DFT results

When Re2Al3Si [P4mm] is calculated with r2SCAN, at 300 K with vibrations, the V(300 K) from r2SCAN with phonon contributions is 14.01 Å^3/atom.
When AlB2-type scandium diboride is calculated with r2SCAN0, the second-order elastic constant C33 is 426 GPa, the second-order elastic constant C44 is 200 GPa and the second-order elastic constant C66 is 242 GPa.
We ran r²SCAN on MgZrIrPt [I-4m2, No. 119] and found that its interband contribution to ε2 at 0.5 eV is 32, its interband contribution to ε2 at 0.75 eV is 36, its interband contribution to ε2 at 1 eV is 32, its interband contribution to ε2 at 1.25 eV is 28, its interband contribution to ε2 at 1.5 eV is 28 and its interband contribution to ε2 at 2 eV is 18.
When CdSnS2 [R-3m, No. 166] (keeping the PbSnS2 lattice) is calculated with GGA-PBEsol, the wavenumber of the lowest-lying optical phonon at the Brillouin zone centre (negative if imaginary) is -73.95 1/cm.
We ran HSE on ScPd2ZnGa2 [P-3m1, No. 164] (keeping the ScPd2AgGa2 lattice) and found that its calculated energy gap is 0.0 eV.
We ran r²SCAN on a-Zr67Nb11B22 (at.%) (remark: a learned potential made the glass) and found that its electrical resistivity at 300 K from the Kubo-Greenwood formula is 169 μΩ·cm.
We ran r2SCAN+rVV10 on GeSe [P63mc] and found that its ρ is 4.10 g/cm^3, its formation energy ΔEcp relative to the most competing phases is 121 meV atom⁻¹ and its atomisation energy per atom is 3.50 eV atom⁻¹. Experimentally, GeSe (Pnma) has a cohesive energy of 642 kJ/mol (heats of formation). Experimentally, GeSe (orthorhombic, Pnma) has a density of 5.6 g/cm³ (298 K).
When MgTiCo4 [F-43m, No. 216] is calculated with r²SCAN, the total magnetic moment per atom is 0.9 μB per atom.
When Sc2MgSb2 [P4/mbm, No. 127] is calculated with r²SCAN, the closest Sc–Sb contact distance is 2.91 Å and the closest Mg–Sb contact distance is 2.95 Å.
When cryolite-type potassium hexafluoroyttrate [P21/c, No. 14] is calculated with r²SCAN, the closest Y–F contact distance is 2.17 Å and the closest K–F contact distance is 2.56 Å.
We ran r2SCAN+rVV10 on C18H15NO6 [P-1, No. 2] and found that its energy above the ground-state hull is 431 meV atom⁻¹, its atomisation energy per atom is 4.98 eV atom⁻¹ and its ρ is 1.56 g/cm^3.
When Rh4Bi4Se3S [R3, No. 146] (+0.8% [11-20] uniaxial strain) is calculated with r²SCAN, the wavenumber of the lowest-lying optical phonon at the Brillouin zone centre (negative if imaginary) is 78.99 1/cm.
When YScRuIr [F-43m] is calculated with r²SCAN, the calculated band gap with SOC is 0.00 eV.
We ran LDA on Cu3Ni3Cd2 [Pmmm, No. 47] and found that its DOS near EF (about ±0.2 eV) is 0.498 states/eV per atom.
When CuMnTeO6 [P42nm, No. 102] (300 K) is calculated with r2SCAN+U, the median free path of the heat carriers is 26 nm, the median group speed of heat-conducting phonon modes is 3.2 km s⁻¹ and the median τ of heat-carrying phonons is 7.3 ps.
We ran r²SCAN on Ti3RuTe6 [R-3, No. 148] and found that its DOS(EF) is 0.37 per eV per atom.
When Na2BiSnCl8 [P2/m] is calculated with r2SCAN+rVV10, the density of states effective mass for electrons is 9.4 mₑ, the effective density of states at the conduction band edge at 300 K is 7.2e+20 per cm³, the spacing of the two lowest conduction bands in the spin channel of the CBM is 1.39 eV, the mh is 7.4 mₑ, the hole density-of-states effective mass is 7.9 mₑ and the hole effective density of states (Nv) at 300 K is 5.5e+20 per cm³.
We ran r2SCAN+rVV10 on palladium disulfide [P21/c, No. 14] and found that its bulk elastic modulus is 49 GPa.
We ran r²SCAN on wurtzite CdO [P63mc] and found that its shear modulus μ is 15 GPa and its Young modulus is 44 GPa.
We ran r2SCAN+rVV10 with HSE06 band edges on InOCl on SnS (remark: this method failed a lab check: barrier for holes) and found that its valence band step from InOCl to SnS is 3.57 eV.
When RhBiSe [P213] is calculated with PET-MAD-S 1.6 (machine-learned potential), the cell volume per atom is 21 Å^3/atom.
We ran r2SCAN+rVV10 on Mg6InBi5 [P-1, No. 2] and found that its ωp is 3.04 eV, its Fermi velocity vF (rms) is 5.64 ×10⁵ m/s, its resistivity–mean free path product (ρλ) is 32.6 ×10⁻¹⁶ Ω m², its smallest principal plasma frequency is 2.40 eV, its maximum plasma frequency is 3.97 eV and its resistivity × MFP along the best axis is 21.5 ×10⁻¹⁶ Ω m².
When Cu2MgSiSeS3 [Cm, No. 8] is calculated with r²SCAN (remark: signs depend on the cell's orientation), the bare electronic contribution to r42 is 0.19 pm/V, the bare electronic contribution to r51 is -0.21 pm/V, the bare electronic contribution to r33 is -0.34 pm/V, the bare electronic contribution to r13 is -0.23 pm/V, the bare electronic contribution to r53 is -0.11 pm/V and the bare electronic contribution to r23 is 0.20 pm/V.
When Nb2VRh9 [P4/mmm, No. 123] is calculated with r²SCAN, the DOS(EF) is 0.49 per eV per atom.